First-principles data

Hf2TiIrO8 (space group Cmm2), (010) surface, 10.1 Å film / PBEsol / specific surface energy 1.03 J/m2
Bi1 Sb1 Te3 (space group P2₁/m, monoclinic), (001) surface / r2SCAN+rVV10 / specific surface energy 0.16 J/m2
Al2GeTe (space group P-4m2), (113) surface / r²SCAN / specific surface energy 0.73 J/m2
YPd2Zn4 (space group P42/mnm), (100) surface, 7.3 Å film / LDA (remark: doubtful: it includes the strain energy of another functional's geometry) / specific surface energy 1.74 J/m2
Br1 Cd2 Cl5 Cs1 Rb1 (space group Pmc2₁, orthorhombic), (101) surface / r2SCAN+rVV10 / specific surface energy 0.37 J/m2
Al1 Mg1 Pt2 (space group P4/mmm, tetragonal), (110) surface, 8.2 Å thick film / r²SCAN / specific surface energy 1.58 J/m2
NaB₃H₈ (sodium octahydrotriborate) (space group Pmmn, orthorhombic), (031) surface / r2SCAN+rVV10 / specific surface energy 0.21 J/m2
Cu1 Er2 Ge4 O12 (space group P-1, triclinic), (010) surface / r²SCAN / specific surface energy 0.84 J/m2
double perovskite Ba₂CoMoO₆, (100) surface, terminated by a half-occupied layer of Ba over O / r2SCAN+U / specific surface energy 1.18 J/m2
Rh2Sb (space group Pnma), (100) surface, 5.7 Å film / HSE06 (remark: doubtful: it includes the strain energy of another functional's geometry) / specific surface energy 1.20 J/m2
cobaltite (cobalt sulfarsenide), (100) surface, terminated by AsS over 2 Co / r²SCAN / specific surface energy 1.19 J/m2
Zr6CON (space group P42nm), (100) surface, ending in 3 Zr over CON / r²SCAN / specific surface energy 2.47 J/m2